| Compound | Symmetry | System | Method | Remark | Result |
|---|---|---|---|---|---|
| Pb3WO6 | P21/c | - | r²SCAN+rVV10 shifted to the HSE06 gap | - | refractive index at long wavelengths 2.34; electronic permittivity 5.47; refractive index at 589 nm 2.46; birefringence at long wavelengths 0.074; birefringence at 589 nm 0.102; Abbe number 14 |
| Y4Co | Fdd2 | - | DFT (r2SCAN) | - | nearest neighbours (Y–Co) 2.62 Å |
| C22H28Cl6O9 | R3m | - | r²SCAN+rVV10 | - | electrons per atom (filled shells, C 2p) 2.6; band centre from the valence band top (filled shells, C 2p) -5.16 eV; electrons per atom (filled shells, H 1s) 0.6; band centre from the valence band top (filled shells, H 1s) -5.91 eV; electrons per atom (filled shells, O 2p) 4.7; band centre from the valence band top (filled shells, O 2p) -3.97 eV |
| Cu4SnP10 | R3m | at 600 K | DFT (r2SCAN) | - | lattice thermal conductivity 1.3 W/(m K); isotopically pure lattice thermal conductivity 1.3 W/(m K); lattice thermal conductivity in 100 nm grains 1.1 W/(m K); lattice thermal diffusivity 0.57 mm²/s; isochoric heat capacity 2.19 MJ/(m³ K); heat capacity weighted anharmonic linewidth percent of frequency 5.7 |
| a-Al2MgO4 | - | zirconium at the aluminum position | hybrid DFT (HSE06) | this method failed its lab check; a learned potential made the glass | standard deviation over sites of the transition level above valence band (+1/0) 0.24 eV; standard deviation over sites of the transition level above valence band (0/-1) 0.62 eV; standard deviation over sites of the transition level above valence band (+1/-1) 0.26 eV |
| a-Si–La–O–N (26.7 at.% Si, 14.4 at.% La, 26.5 at.% O and 32.4 at.% N) | - | - | r²SCAN+rVV10 | a learned potential made the glass | harmonic heat capacity (100 K) 0.174 J/(g K); harmonic heat capacity (150 K) 0.262 J/(g K); harmonic heat capacity (200 K) 0.336 J/(g K); harmonic heat capacity (250 K) 0.398 J/(g K); harmonic heat capacity (300 K) 0.448 J/(g K); harmonic heat capacity (400 K) 0.520 J/(g K) |
| Na2Ca3Cl8 | C2/m | - | r²SCAN+rVV10 | - | elastic constant (C11) 24.4 GPa; elastic constant (C12) 12.2 GPa; elastic constant (C13) 16.9 GPa; elastic constant (C22) 41.3 GPa; elastic constant (C23) 18.2 GPa; elastic constant (C33) 40.5 GPa |
| V5Mo4Ni | P4/mmm | - | DFT (r2SCAN) | - | net magnetic moment 0.15 μB per atom |
| Ba3Mg2P4 | C2/m | - | r²SCAN+rVV10 | - | elastic constant (C46) 6.0 GPa |
| CaSb4O4(SO4)2(OH)2·2H2O | C2/c | - | r²SCAN+rVV10 | - | mean electron effective mass 1.20 electron masses |
| CdZn7O8 | P3m1 | - | DFT (r2SCAN) | - | net magnetic moment 0.00 μB per atom |
| BiTaF8 | P21/m | valence-band holes | r²SCAN + spin-orbit coupling | The holes are so heavy that they may hop rather than move in bands, which the calculation assumes | Seebeck coefficient at 300 K (doping 1e+18 per cm³) 741 μV/K; Seebeck coefficient at 300 K (doping 1e+19 per cm³) 543 μV/K; Seebeck coefficient at 300 K (doping 1e+20 per cm³) 345 μV/K; Seebeck coefficient at 300 K (doping 1e+21 per cm³) 156 μV/K |
| orthorhombic MnAl6 | - | - | PBEsol+DMFT | - | largest lasting moment of a d shell in the paramagnet 0.216 μB; largest instantaneous moment of a d shell 1.890 μB; mass enhancement of the quasiparticles 1.206 |
| D019 MoRh3 | P63/mmc | at 600 K | DFT (r2SCAN) | - | median free path (heat carriers) 11 nm; median speed (heat carriers) 2.0 km/s; median lifetime (heat carriers) 5.5 ps |
| CaZn2WN4 | Pmn21 | at 600 K | DFT (r2SCAN) | - | median free path (heat carriers) 38 nm; median speed (heat carriers) 2.8 km/s; median lifetime (heat carriers) 11 ps |
| β-Al1.25Ga0.75O3/β-Al0.25Ga1.75O3 interface, coherently strained to (001)-oriented β-Al0.5Ga1.5O3 | - | - | a dielectric-dependent hybrid + spin-orbit coupling | this method failed a lab check: barrier for holes | hole barrier from the first layer into the second -0.186 eV |